DFT results

| crystal | symmetry | case | method | result |
|---|---|---|---|---|
| Ba₂Mg(BO₃)₂ | R-3m | temperature: 300 K | DFT (r2SCAN) | lattice heat conductivity 3.2 W/m-K; isotopically pure lattice thermal conductivity 3.3 W/m-K; phonon thermal conductivity for a grain size of 100 nm 2.8 W/m-K; thermal diffusivity due to phonons 1.4 mm²/s; C_V 2.29 MJ/(m³ K); specific-heat-weighted anharmonic phonon linewidth in percent of frequency 2.8 |
| barium zinc phosphide (Ba₂ZnP₂) | Ibam | temperature: 600 K | r2SCAN+rVV10 | lattice thermal conductivity κ_L in the a direction 1.1 W/m-K; lattice thermal conductivity along the b axis 0.90 W/m-K; κ_L,c 1.4 W/m-K |
| In(TeO₃)F | P2₁/c | temperature: 300 K | r2SCAN+rVV10 | lattice thermal conductivity κ_L in the a direction 1.6 W/m-K; lattice thermal conductivity along the b axis 4.2 W/m-K; κ_L,c 3.9 W/m-K |
| Cs₂LiNd(BO₃)₂ | Pbcm | temperature: 300 K | DFT (r2SCAN) | lattice thermal conductivity κ_L in the a direction 0.82 W/m-K; lattice thermal conductivity along the b axis 0.96 W/m-K; κ_L,c 1.3 W/m-K |